Simulation summary

Q: What does r2SCAN with HSE06 band edges give for H in an interstitial position in α-CaF2?
A: The (+/−) charge transition level above the VBM is 5.86 eV and the (+/−) charge transition level below the CBM is 3.59 eV.

Task: estimate the DFT (r2SCAN) result for Sr3Ta2O8 (space group #15).
Answer: energy above the ground-state hull 68 meV per atom, atomisation energy per atom 6.63 eV atom⁻¹, mass density 6.28 g/cm3 and ΔHf (incl. SOC) -3.238 eV atom⁻¹

Task: estimate the r2SCAN+rVV10 result for C15H12Br2O (space group #9).
Answer: cell volume per atom 11.1 Å3/atom

Q: What does r2SCAN+rVV10 give for Na3NbSe4 (space group P-43m)?
A: The occupation n_4d per Nb atom is 3.9, the occupation n_4p per Se atom is 4.8 and the mean energy of the filled selenium 4p states measured from the valence band edge is -1.10 eV.

Q: What does r2SCAN+rVV10 with HSE06 band edges give for R-3m Ba3As2O8(0001) on P63/mmc MoSe2(0001)?
A: The valence band offset ΔEv (positive if lower in MoSe2) is -0.649 eV and the conduction band offset ΔEc (positive if lower in MoSe2) is 4.22 eV.

Task: estimate the r2SCAN with HSE06 band edges result for Cr on Zn's site in zinc-blende ZnSe (space group F-43m).
Answer: zero-phonon line (ZPL) for electron capture at q = +1 1.60 eV, relaxation energy for electron capture in charge state +1 0.29 eV, mean energy of the phonons coupled to electron capture by a center of charge +1 22 meV, S (Huang–Rhys, lower bound) for e⁻ capture at q = +1 13.1, classical electron capture barrier ΔEb (initial charge +1) 1.47 eV and emission maximum assuming radiative electron capture by a center of charge +1 1.31 eV

Task: estimate the hybrid DFT (HSE06) result for Y6AlS4 (space group Cmcm).
Answer: calculated band gap 0.00 eV

Q: What does OFR2 give for BaSc3Al8 (space group #156)?
A: The heat of formation is -0.35 eV atom⁻¹.

Q: What does DFT (r2SCAN) give for NiIn2 (space group #225)?
A: The calculated band gap is 0.00 eV.

Q: What does DFT (r2SCAN) give for CaAuInGa (space group #12)?
A: The shear elastic modulus is 39.4 GPa, the E-modulus is 99.2 GPa, the Poisson ratio (ν) is 0.26, the mass density is 8.11 g/cm3, the bulk modulus is 67.9 GPa and the universal anisotropic index is 0.26.

Task: estimate the DFT (r2SCAN) result for Ta8Fe (space group #139).
Answer: plasma frequency 4.64 eV, root-mean-square Fermi velocity 3.69 ×10⁵ m/s, interconnect figure of merit ρλ 9.20 ×10⁻¹⁶ Ω m², minimum plasma energy ħω_p 3.45 eV, plasma frequency along the direction where it is highest 6.39 eV and resistivity × MFP along the best axis 4.82 ×10⁻¹⁶ Ω m²

Task: estimate the r2SCAN shifted to the HSE06 gap result for TlBi2O4Br (space group #123).
Answer: calculated onset energy in excess of the band gap Eg 0.78 eV, absorption threshold for vertical transitions at α = 10 μm⁻¹ 3.92 eV, α_dir(589 nm) 0.00 per μm and ideal PCE at 0.5 μm absorber thickness (direct transitions only) 2.6 %